Formula  Space group  System  Functional  Remark  Result
rhombohedral Bi2Te2Se (0001) covered by cubic CoSi (100)  -  -  r2SCAN+rVV10  this method failed a lab check: work of separation  separation work 0.75 J/m^2
monoclinic Sr2Mn(OH)6  #14  -  r2SCAN+U  -  theoretical density 3.72 g/cm³; E_hull (compound itself excluded from the hull) -15 meV/atom
Li2CdI4  Cmmm  -  OFR2  -  effective mass of electrons 0.41 mₑ
monoclinic RbBaNbS4  #11  -  r2SCAN+rVV10  -  electron effective mass along [010] 0.76 mₑ; me* at 10° from c 1.8 mₑ; me* (10° from a*) 3.5 mₑ
tetragonal In3I2Cl  #139  -  HSE06  -  calculated minimum direct energy gap 1.37 eV; bandgap calculated with spin–orbit coupling (SOC) 1.32 eV; calculated smallest direct gap including spin–orbit coupling (SOC) 1.32 eV
monoclinic Rb2NaInI3Cl  #6  -  HSE06  -  heat of formation -1.42 eV per atom
tetragonal Ca2TaPt4Ga3  #115  -  r²SCAN  -  single-crystal elastic constant C11 146 GPa; single-crystal elastic constant C12 105 GPa; single-crystal elastic constant C13 116 GPa; single-crystal elastic constant C33 195 GPa; single-crystal elastic constant C44 46.4 GPa; single-crystal elastic constant C66 56.5 GPa
monoclinic Sr4Pt2Zn3  #12  -  r²SCAN  -  nearest-neighbour bond length d(Pt–Zn) 2.57 Å; nearest-neighbour bond length d(Sr–Pt) 3.04 Å
rhombohedral Cr2ZnC(11-20) slab  #166  7.0 Å thick layer  r²SCAN  -  surface formation energy 1.79 J/m^2
Ba5SrS6  C2/m  at 300 K  r2SCAN+rVV10  -  Λ_median of heat-carrying phonons 88 nm; median group velocity of heat-carrying phonons 2.1 km/s; median lifetime of heat-carrying phonons 35 ps
monoclinic BaLa3Mn4O10  #9  -  r2SCAN+U  -  electron effective mass me* along the c direction 1.8 mₑ; electron effective mass along [010] 2.3 mₑ
EuI2  Pnma  -  r2SCAN+rVV10  -  bulk elastic modulus 20 GPa